First-principles data

Al2Ga2PAs3 in R3m; MACE-MPA-0 (machine-learned potential); unit-cell volume (hexagonal axes) 546.7 Å³; number of formula units Z 3; volume per atom 22.78 Å³
Zr3Cu4Ga2 in P-62m; PBEsol; conventional cell volume 140.9 Å³; number of atoms in the cell 9
Ba3SrN4I2 in P1; PBEsol; unit cell volume 250.2 Å³; number of formula units Z 1; volume per atom 25.02 Å³
Ta₂SiP in P4mm, #99; HSE06; unit cell volume 61.73 Å³; number of formula units Z 1